Calculated properties

r²SCAN+rVV10 run on trigonal WB2PS3 [P-3m1] finished: density = 5.25 g/cm³, energy above competing phases = 42 meV/atom, cohesive energy = 5.46 eV/atom
r²SCAN+rVV10 run on trigonal Cs3Sb2F9 [P-3m1] finished: density = 4.27 g/cm³, energy above competing phases = 109 meV/atom, cohesive energy = 3.87 eV/atom
r2SCAN run on orthorhombic La3W2N7 [Fmm2] finished: density = 8.75 g/cm³, cohesive energy = 6.40 eV/atom
r2SCAN run on orthorhombic La2GaSn2 [Pmc2_1] finished: density = 6.63 g/cm³, energy above competing phases = 69 meV/atom, cohesive energy = 4.22 eV/atom, states at Fermi level = 0.68 per eV per atom
r2SCAN run on L10 FePt [P4/mmm] finished: density = 14.98 g/cm³, energy above competing phases = -49 meV/atom, cohesive energy = 5.51 eV/atom, states at Fermi level = 0.62 per eV per atom [measured: FePt (tetraferroplatinum, tetragonal, P4/mmm): density = 15.16 g/cm³]
r2SCAN run on orthorhombic GdNiIr4 [Pmmm] finished: density = 16.45 g/cm³, energy above competing phases = 37 meV/atom, cohesive energy = 6.57 eV/atom, states at Fermi level = 0.89 per eV per atom
r2SCAN run on LaLuCd2In2 [P3m1] finished: density = 8.17 g/cm³, energy above competing phases = -8 meV/atom, cohesive energy = 3.06 eV/atom, states at Fermi level = 0.16 per eV per atom
r²SCAN+rVV10 run on triclinic Cs2FeSbSe4 [P-1] finished: density = 4.54 g/cm³, energy above competing phases = 31 meV/atom, cohesive energy = 3.39 eV/atom